Simulation summary

formula; space group; method; theoretical band gap [eV]; experiment
HfNb; Fd3̄m; r²SCAN+rVV10; 0.00; HfNb (phase not stated): band gap = 0 eV (a metal, no gap)